Computed values

AuHN2Th2 (space group R3m) / r2SCAN+rVV10 / density: 10.02 g/cm³ / cohesive energy: 6.07 eV per atom
Cs2ScInBr6 (space group Fm-3m) / r2SCAN+rVV10 / density: 4.04 g/cm³ / ΔE vs. competing phases: 39 meV atom⁻¹ / cohesive energy: 3.51 eV per atom
mercuric bromoiodide (HgIBr) (space group Cc) / r2SCAN+rVV10 / net magnetization: 0.00 μB/atom
CaCuN (space group P63/mmc) / PBEsol / incompressibility: 109 GPa
BaCdO2 (space group Cmcm) / HSE06 / calculated smallest direct band-gap energy Eg,dir: 2.66 eV
AsGa5Pt3 (space group I-4m2) / PBEsol / ΔHf: -0.54 eV per atom
HgNa2S4Sn (space group I-4) / r2SCAN / density: 3.80 g/cm³ / ΔE vs. competing phases: 36 meV atom⁻¹ / cohesive energy: 3.01 eV per atom
AgHgPS4 (space group Pc) / r2SCAN / V/N: 23.7 A^3/atom
LaCo4Ni (space group Cmmm) / MACE-MPA-0 (machine-learned potential) (remark: doubtful: the cell and its end members may not have kept one structure) / ΔE_mix vs. P6/mmm LaNi5 and P6/mmm LaCo5: 6.415 meV atom⁻¹
GeSi (space group P-6m2) / PBE0 / calculated bandgap: 1.55 eV; vs experiment: Si0.5Ge0.5 (alloy, amorphous): optical gap = 1.43 eV (film, hydrogenated a-Si,Ge:H, about 50 at.% Ge, magnetron sputtered, Tauc plot)
orthorhombic AgCl2Cs / r2SCAN+rVV10 / density: 4.47 g/cm³ / ΔE vs. competing phases: -10 meV atom⁻¹ / cohesive energy: 3.16 eV per atom
HfN2Ti (space group R-3m) / r2SCAN / density: 9.95 g/cm³ / ΔE vs. competing phases: 41 meV atom⁻¹ / cohesive energy: 7.05 eV per atom / density of states at the Fermi level: 0.39 per eV per atom
CsAu2 (space group P6/mmm) / PBEsol / basal-plane ρe-ph at 300 K: 10.17 micro-ohm cm / c-axis electron-phonon resistivity at 300 K: 285.0 micro-ohm cm / mean free path of electrons at 300 K: 17.57 nm
AlGaZnO4 (space group Imma) / HSE06@PBE / calculated bandgap: 5.09 eV
WZ aluminium arsenide(11-20), slab thickness = 12.0 Å / PBE+D3(BJ)-ATM / calculated minimum direct energy gap: 1.626 eV; vs experiment: bulk AlAs (phase not stated): smallest direct gap = 3.1 eV (2 K)
VBe4C3 (space group P63/mmc) / LDA / TD-DFT optical penetration depth δp at λ = 30.4 nm: 33.2 nm / TD-DFT optical penetration depth δp at λ = 58.4 nm: 8.3 nm / TD-DFT reflectivity R at λ = 30.4 nm: 0.58 % / TD-DFT reflectivity R at λ = 58.4 nm: 27.0 %